Pt2IrO6 in #12, for T = 300 K by r2SCAN+rVV10 → κ-weighted median phonon group velocity for transport along the most conductive direction 3.7 km s⁻¹, median relaxation time τ of the heat carriers in the direction of maximum thermal conductivity 38 ps
glassy Ta19.2Ti8.9Sc2.4O69.5 by r2SCAN with HSE06's shift (remark: a learned potential made the glass) → theoretical optical gap E_opt from Tauc extrapolation 4.41 eV, refractive index at a wavelength of 633 nm 2.179
TiSi(110) with an Ag(111) overlayer by r2SCAN+rVV10 → work of separation (WoS) 2.00 J/m², metal–substrate work of adhesion Wa (not exceeding 2σ_metal) 2.00 J/m², contact angle 52 deg, metal–substrate distance 1.93 Å
Sc2SbTe in #123, (1 0 0) facet, outermost layer a half layer of ScTe, subsurface ScSb by r2SCAN+rVV10 → work function Φ 3.4 eV
MgGeSe3 in Pm by r2SCAN+rVV10 → magnetic moment 0.0 Bohr magnetons per atom
wurtzite GaN in #186, pair made of magnesium incorporated on the gallium sublattice and magnesium incorporated on the gallium sublattice by r2SCAN meta-GGA → lowest calculated energy vs. the NN pair (charge -2, separation 4.5 Å) -0.21 eV
CaY2MgAu4 in R-3m by r2SCAN meta-GGA → G 22.7 GPa, Young's modulus 62.4 GPa, ν 0.37, theoretical density 9.84 g/cm^3, inverse volume compressibility 82.4 GPa, universal elastic anisotropy (AU) 0.62
K2Th(BO3)2 in #166 by r2SCAN meta-GGA → energy separation between the two highest valence bands 0.26 eV
Sr2Ca6Ir in #225 by r2SCAN meta-GGA → DOS(EF) 0.82 per eV per atom
MgO(100) [Fm-3m] covered by PbBrF(001) [P4/nmm] by r2SCAN+rVV10 with HSE06 band edges → valence band lineup (film measured from the substrate) -1.29 eV, conduction band lineup (film measured from the substrate) -4.72 eV
Y2Cl3I3 in P-6 by PET-MAD-S 1.6 (machine-learned potential) (remark: doubtful: it relaxed to a cell whose proportions differ from the given one's by over 8%) → stiffness matrix element C11 7.42 GPa, stiffness matrix element C12 8.12 GPa, stiffness matrix element C13 15.86 GPa, stiffness matrix element C33 86.31 GPa, stiffness matrix element C44 17.33 GPa
BaLaCu2As2 in #164 by r2SCAN meta-GGA → Drude plasma energy ħΩ_p 2.34 eV, √⟨v_F²⟩ 2.89 ×10⁵ m/s, ρ0 × λ 28.3 ×10⁻¹⁶ Ω m², ħω_p,min 0.69 eV, maximum plasma frequency 2.82 eV, product of resistivity and electron mean free path along the most favourable axis 19.7 ×10⁻¹⁶ Ω m²
Ag(111) [Fm-3m]/ZnS(110) [F-43m], fit 3 by r2SCAN+rVV10 with HSE06 band edges (remark: this method failed a lab check: a barrier's change between two metals on one substrate) → ΦBn 1.51 eV, ΦBp 1.89 eV [expt.: Ag on ZnS: Schottky barrier for electrons = 1.65 eV (300 K)]
GaSbTeO6 in #149 by r2SCAN meta-GGA → lowest Γ-point phonon frequency excluding acoustic modes (imaginary reported as negative) 39.93 cm-1
Ca-terminated CaSnO3(010) with a Pb(111) overlayer by r2SCAN+rVV10 → metal–substrate distance 2.85 Å
ZrTi3CrC5 in #160, neutral carbon vacancy defect (site 1 of 5), 40-atom cell, μi = μi(pure element) by SOGGA (remark: doubtful: it includes the strain energy of another functional's geometry) → E_f 0.8 eV
Zr(PO4)F in #15 by r2SCAN meta-GGA → pressure coefficient dω/dp of the highest optical phonon 4.6 cm-1/GPa, Gruneisen parameter of the highest phonon mode 0.14, lowest Grüneisen parameter among modes from 50 cm-1 upward -1.5, modulus of volume elasticity 34 GPa
MnSeO4 in #62 by HSE06 hybrid DFT → largest sphere-integrated Mn moment magnitude 4.21 μB [expt.: ordered moment = 4.95 μB (β, ZnSO4 type, for Mn, 5 K, neutron diffraction)]
PaVO4F in C2/m by r2SCAN meta-GGA → magnetic moment 0.0 Bohr magnetons per atom
Sc3CoRu2 in #65 by r2SCAN meta-GGA → magnetic moment 0.0 Bohr magnetons per atom
NaPaN2 in #166 by r2SCAN meta-GGA → density of states effective mass for electrons 5.5 m_0, CB effective density of states at 300 K 3.2e+20 per cm³, energy separation between the two lowest conduction bands 0.83 eV, hole effective mass mh* 1.0 m_0, m*_DOS,h 3.2 m_0, 300 K effective density of valence-band states NV 1.4e+20 per cm³
Ti2SiPTe2 in #115, using the Hf2SiPTe2 cell parameters by rVV10 → theoretical bandgap 0.0 eV
Mn3P in #82 by r2SCAN meta-GGA → formation enthalpy -0.4 eV atom⁻¹
double perovskite La2NiMnO6 in #14 by r2SCAN+U → C44 71.1 GPa, C55 88.7 GPa, C66 87.2 GPa, C15 -3.5 GPa, C25 3.7 GPa, C35 -2.0 GPa